DFT results

At the r²SCAN+rVV10 level, Bi2S5 (space group P-1) shows a cell volume V (28 atoms) of 680.4 Å³. According to PET-MAD-S 1.6 (machine-learned potential), CuCo2GaO4 (space group C2/m) has a cell volume V (Z = 2) of 160.6 Å³ and a volume per atom of 10.04 Å³. At the PET-OMat-S (machine-learned potential) level, BaAs3 (space group C2/m) shows a cell volume V (16 atoms) of 467.0 Å³. According to r2SCAN, Hg4Si3GeSe4 (space group Cm) has a cell volume V of 628.0 Å³ and a number of atoms in the cell of 24. At the r2SCAN level, CuRh2Zr3 (space group P4/mmm) shows a cell volume V (Z = 1) of 105.1 Å³ and a volume per atom of 17.52 Å³. According to LDA, Cu4Ra2AsP3 (space group Amm2) has a cell volume V of 385.0 Å³ and a number of formula units Z of 2. At the PET-OMat-S (machine-learned potential) level, In2ScYN4 (space group Pmm2) shows a cell volume V of 104.8 Å³ and a number of formula units Z of 1. At the MACE-MPA-0 (machine-learned potential) level, Mg3Cd3HfO8 (space group C2/m) shows a cell volume V of 383.7 Å³, a number of formula units Z of 2 and a volume per atom of 12.79 Å³. According to PET-OMat-S (machine-learned potential), ZnScMg2 (space group P4mm) has a cell volume V of 82.96 Å³ and a number of atoms in the cell of 4. At the r2SCAN level, AlCoO4 (space group Cmmm) shows a cell volume V (Z = 2) of 106.2 Å³. According to PET-OMat-S (machine-learned potential), Au6Pd2ScHf3 (space group I4mm) has a cell volume V (24 atoms) of 437.7 Å³ and a volume per atom of 18.24 Å³. According to r²SCAN+rVV10, TiAlLa3Se7 (space group P63) has a cell volume V of 616.1 Å³ and a number of formula units Z of 2. According to MACE-MPA-0 (machine-learned potential), CoPtSi2 (space group Pmc21) has a cell volume V (8 atoms) of 107.6 Å³ and a volume per atom of 13.44 Å³. According to TM, PbSnNi6 (space group Cmmm) has a cell volume V of 204.8 Å³ and a number of formula units Z of 2. According to r²SCAN+D4, Bi2ZnTiO6 (space group Cm) has a cell volume V of 273.0 Å³ and a number of atoms in the cell of 20. According to r2SCAN, Li3RbSiO4 (space group P-1) has a cell volume V of 213.8 Å³, a number of atoms in the cell of 18 and a volume per atom of 11.88 Å³.